First-principles data

ordered AlSb0.75As0.25 (space group R3m) by PBE -> minimum optical phonon frequency ω_min at the Γ point (imaginary modes negative) 44.27 cm⁻¹
Sr2ZnN2 (space group I4/mmm), at 5 GPa by PBEsol -> minimum optical phonon frequency ω_min at the Γ point (imaginary modes negative) 107.6 cm⁻¹, κl,avg (300 K) 10.29 W m⁻¹ K⁻¹, κph(300 K) perpendicular to the c axis 9.183 W m⁻¹ K⁻¹, κph ∥ c at room temperature 12.50 W m⁻¹ K⁻¹, lattice thermal conductivity (κxx + κyy + κzz)/3 at room temperature with one isotope per element 10.70 W m⁻¹ K⁻¹
CaCP2 (space group R-3m) by PET-OMat-S (machine-learned potential) -> minimum optical phonon frequency ω_min at the Γ point (imaginary modes negative) 125.2 cm⁻¹
InAl3P2Sb2 (space group R3m) by SevenNet-0 (machine-learned potential) -> minimum optical phonon frequency ω_min at the Γ point (imaginary modes negative) 38.69 cm⁻¹
ordered HgS0.5Se0.5 (space group P-4m2) by PBE -> minimum optical phonon frequency ω_min at the Γ point (imaginary modes negative) 17.43 cm⁻¹
L12 LaPd3, -3.6% biaxial strain in the (001) plane by r2SCAN -> minimum optical phonon frequency ω_min at the Γ point (imaginary modes negative) 85.72 cm⁻¹
HfTa2C3 (space group P-3m1) by PBEsol -> minimum optical phonon frequency ω_min at the Γ point (imaginary modes negative) 108.2 cm⁻¹, ab-plane electron-phonon resistivity at room temperature 17.09 μΩ·cm, phonon-limited electrical resistivity ρc at room temperature 16.68 μΩ·cm, electron-phonon coupling strength λ 0.566, electronic mean free path ℓ at room temperature 6.380 nm
Pt2CuAg (space group P4/mmm) by EAM (force field) -> minimum optical phonon frequency ω_min at the Γ point (imaginary modes negative) 110.1 cm⁻¹
MgBe2N2 (space group P-3m1) by PBEsol -> minimum optical phonon frequency ω_min at the Γ point (imaginary modes negative) 325.5 cm⁻¹, κl,avg (300 K) 40.67 W m⁻¹ K⁻¹, κph(300 K) perpendicular to the c axis 47.21 W m⁻¹ K⁻¹, κph ∥ c at room temperature 27.58 W m⁻¹ K⁻¹, lattice thermal conductivity (κxx + κyy + κzz)/3 at room temperature with one isotope per element 42.67 W m⁻¹ K⁻¹
antifluorite disodium sulfide (space group Fm-3m) by PBEsol -> minimum optical phonon frequency ω_min at the Γ point (imaginary modes negative) 189.7 cm⁻¹, κl,avg (300 K) 5.797 W m⁻¹ K⁻¹, lattice thermal conductivity (κxx + κyy + κzz)/3 at room temperature with one isotope per element 5.813 W m⁻¹ K⁻¹
GeSiN2O (space group Cm) by PBE -> minimum optical phonon frequency ω_min at the Γ point (imaginary modes negative) 203.1 cm⁻¹
Th2Ag (space group I4/mcm) by PBEsol -> minimum optical phonon frequency ω_min at the Γ point (imaginary modes negative) 58.66 cm⁻¹
α-tungsten carbide, +0.75% biaxial strain in the (10-10) plane by PBEsol -> minimum optical phonon frequency ω_min at the Γ point (imaginary modes negative) 571.4 cm⁻¹, electron-phonon coupling strength λ 0.150, electronic mean free path ℓ at room temperature 25.12 nm
TiV2CN2 (space group P-6m2) by PBEsol -> minimum optical phonon frequency ω_min at the Γ point (imaginary modes negative) 193.8 cm⁻¹
Ba2ZnTeO6 (space group Fm-3m) by PBEsol -> minimum optical phonon frequency ω_min at the Γ point (imaginary modes negative) 99.05 cm⁻¹, κl,avg (300 K) 3.874 W m⁻¹ K⁻¹, lattice thermal conductivity (κxx + κyy + κzz)/3 at room temperature with one isotope per element 3.907 W m⁻¹ K⁻¹
AlB3N4 (space group Imm2) by PET-MAD-S 1.6+D3(BJ) (machine-learned potential) -> minimum optical phonon frequency ω_min at the Γ point (imaginary modes negative) -205.7 cm⁻¹
CdZn2Se2Te (space group P3m1) by Stillinger-Weber (force field) -> minimum optical phonon frequency ω_min at the Γ point (imaginary modes negative) 53.44 cm⁻¹
wurtzite ZnS (space group P63mc), +0.8% biaxial strain in the (0001) plane by PBEsol -> minimum optical phonon frequency ω_min at the Γ point (imaginary modes negative) 69.17 cm⁻¹, κl,avg (300 K) 39.68 W m⁻¹ K⁻¹, κph(300 K) perpendicular to the c axis 39.71 W m⁻¹ K⁻¹, κph ∥ c at room temperature 39.61 W m⁻¹ K⁻¹, lattice thermal conductivity (κxx + κyy + κzz)/3 at room temperature with one isotope per element 44.83 W m⁻¹ K⁻¹; vs measured: unstrained ZnS (phase not stated): thermal conductivity 0.26 W/(cm K) (300 K), thermal conductivity 27 W/(m K) (grade ZnS(m)); unstrained ZnS (wurtzite, P63mc): thermal conductivity 27 W/(m K) (in the basal plane)
InAl2P2As (space group I-4m2) by GFN1-xTB (tight binding) -> minimum optical phonon frequency ω_min at the Γ point (imaginary modes negative) 58.82 cm⁻¹
Li4Zr2SiGeO10 (space group P-4m2) by MACE-MPA-0 (machine-learned potential) -> minimum optical phonon frequency ω_min at the Γ point (imaginary modes negative) -176.6 cm⁻¹
PtAg (space group R-3m), on the lattice of PtCu by EAM (force field) -> minimum optical phonon frequency ω_min at the Γ point (imaginary modes negative) 105.3 cm⁻¹
Ru4GeSi3 (space group R3), +1% biaxial strain in the (0001) plane by PET-OMAD-S (machine-learned potential) -> minimum optical phonon frequency ω_min at the Γ point (imaginary modes negative) 130.3 cm⁻¹
rhombohedral ScCuO2, at 2.5 GPa by PBEsol -> minimum optical phonon frequency ω_min at the Γ point (imaginary modes negative) 132.2 cm⁻¹
antiperovskite Sr3NSb (space group Pm-3m), at 1 GPa by PBEsol -> minimum optical phonon frequency ω_min at the Γ point (imaginary modes negative) 77.15 cm⁻¹, κl,avg (300 K) 2.627 W m⁻¹ K⁻¹, lattice thermal conductivity (κxx + κyy + κzz)/3 at room temperature with one isotope per element 2.635 W m⁻¹ K⁻¹
ordered Nb0.25Ta0.75 (space group P4/mmm) by r2SCAN -> minimum optical phonon frequency ω_min at the Γ point (imaginary modes negative) 97.80 cm⁻¹
PbTiBr6 (space group R3) by PBE+D3(BJ) -> minimum optical phonon frequency ω_min at the Γ point (imaginary modes negative) 26.87 cm⁻¹, average high-frequency dielectric constant 5.837, orientationally averaged refractive index in the long-wavelength limit 2.416
B20 cobalt monosilicide, +1% biaxial strain in the (001) plane by PET-OMat-S (machine-learned potential) -> minimum optical phonon frequency ω_min at the Γ point (imaginary modes negative) 171.9 cm⁻¹
CrB-type niobium monoboride by r2SCAN -> minimum optical phonon frequency ω_min at the Γ point (imaginary modes negative) 222.0 cm⁻¹
B2NP (space group P-6m2) by LDA -> minimum optical phonon frequency ω_min at the Γ point (imaginary modes negative) -214.7 cm⁻¹
ordered Ga0.75Al0.25Sb (space group P-43m) by PBEsol -> minimum optical phonon frequency ω_min at the Γ point (imaginary modes negative) 48.60 cm⁻¹, κl,avg (300 K) 30.99 W m⁻¹ K⁻¹, lattice thermal conductivity (κxx + κyy + κzz)/3 at room temperature with one isotope per element 31.77 W m⁻¹ K⁻¹
TaWN (space group P3m1), on the lattice of TaWC by PET-MAD-S 1.6 (machine-learned potential) -> minimum optical phonon frequency ω_min at the Γ point (imaginary modes negative) -34.27 cm⁻¹
Mo2Al3 (space group I4/mmm) by PET-OMat-S (machine-learned potential) -> minimum optical phonon frequency ω_min at the Γ point (imaginary modes negative) 122.0 cm⁻¹